With r²SCAN+DMFT at 600 K with a fixed double counting, we obtain for Mg$_2$FeZnGe$_2$ in No. 129 (double counting: fixed, bands: r2scan, kelvin: 600) a relative DMFT spectral weight of the magnetic ions at the poorer gap edge (taken as 0 for no gap or a gap set by a wide band) of 0.00 %.
Calculations on non-crystalline Ge$_{31}$As$_{18}$Te$_{24}$Se$_{27}$ with r2SCAN (remark: a learned potential made the glass) yield an ε(0) of 16.335.
Calculations on cubic BaF$_2$(111) grown on cubic PbS(111) with r²SCAN+rVV10 with HSE06 band edges yield a ΔE$_v$ (film relative to the substrate) of -5.39 eV and a ΔE$_c$ (film relative to the substrate) of 3.00 eV.
Calculations on Ti3IrSe6 in R-3 with r2SCAN (remark: metallic, and in good metals electrons carry most of the heat) yield a K/G of 1.49, a longitudinal sound velocity v$_L$ of 4.69 km s⁻¹, a transverse sound velocity of 2.79 km s⁻¹, an average sound speed v$_{avg}$ of 3.09 km s⁻¹, a T$_D$ of 341 K and a κ$_{min}$ of 0.78 W/mK.
Calculations on the F$_{\mathrm{O}}$ defect in La$_2$Zn$_2$O$_5$ in No. 62 (8d site (0.21, 0.52, 0.29), growth conditions most favorable to the defect) with r²SCAN with HSE06 band edges yield an energy of formation for net charge +1 with the electron chemical potential at the VBM of -0.97 eV and an energy of formation for net charge -1 with the electron chemical potential at the VBM of 4.95 eV.
With HSE06+SOC, we obtain for conduction electrons in CaCuSF in No. 129 a (PF/τ)_max (300 K) of 2.5 ×10¹⁰ W/(m K² s), a (PF/τ)_max (600 K) of 6.7 ×10¹⁰ W/(m K² s) and a (PF/τ)_max (900 K) of 12 ×10¹⁰ W/(m K² s).
With r2SCAN, we obtain for Mg$_2$SeS in No. 33 (temperature: 300) a lattice thermal conductivity κ$_L$ in the c direction at room temperature from the phonon BTE with the r2SCAN functional of 12.09 W/mK.
Calculations on LaTaGe$_3$ in No. 194 with r2SCAN yield a n(Ge 4s) per atom summed over filled states of 1.3, a DOS-weighted average of E − E$_F$ over occupied Ge 4s states of -9.11 eV, a n(Ge 4p) per atom summed over filled states of 2.7 and a DOS-weighted average of E − E$_F$ over occupied Ge 4p states of -3.33 eV.